Calculated properties

[r²SCAN+U] MnRhTiO6 (P-31c, #163): ρλ along the worst axis = 100 ×10⁻¹⁶ Ω m², degree of transport spin polarisation = 100 %
[r²SCAN+rVV10] C28H28Br2Cd2N4O10 (P-1, #2): formation energy from the elements = -0.36 eV/atom
[r2SCAN] InAsO4 (I41/a): energy separation between the two highest valence bands = 0.00 eV
[r2SCAN] Ca16Y31AlO64 (R-3m, #166): cell volume per atom = 15.6 Å^3/atom
[r2SCAN] BaPt2P2 (I4/mmm): imaginary dielectric function ε_2 (interband only) at 0.5 eV = 31, imaginary dielectric function ε_2 (interband only) at 0.75 eV = 17, imaginary dielectric function ε_2 (interband only) at 1 eV = 12, imaginary dielectric function ε_2 (interband only) at 1.25 eV = 9.5, imaginary dielectric function ε_2 (interband only) at 1.5 eV = 21, imaginary dielectric function ε_2 (interband only) at 2 eV = 12
[r2SCAN] Mg3InGaO6 (R3m), at 300 K: median group velocity v_g of the heat carriers in the most thermally resistive direction = 2.6 km s⁻¹, median lifetime of phonons carrying heat along the worst-conducting direction = 46 ps
[r²SCAN0] CuAgZnSiS4 (I-4, #82): calculated E_g^dir = 3.416 eV
[MVS] Li2InAlS2Se2 (C2) (remark: doubtful): hole effective mass m_h* harmonically averaged over directions = 0.698 mₑ
[r2SCAN] ThPtSi (10-11) (P-6m2, #187): surface energy = 1.32 J m-2
[r2SCAN] Mn(BH4)2 (manganese borohydride) (P-4n2, #118): formation energy relative to the convex hull = 6 meV per atom, atomisation energy per atom = 3.23 eV/atom, mass density = 1.54 g/cm³
[rVV10] ordered CdSnS1.5Te0.5 (Amm2, #38), constrained to the Pb2Sn2S3Te lattice: mean distance to the closest neighbouring atom = 2.717 Å, average Cd-site bond length (5 nearest neighbors) = 2.999 Å
[r²SCAN shifted to the HSE06 gap] Cu2NiSn3S8 (R-3m): real part of the refractive index at 589 nm with the electric field perpendicular to c = 3.45, refractive index for 589 nm light polarised parallel to the c-axis = 3.49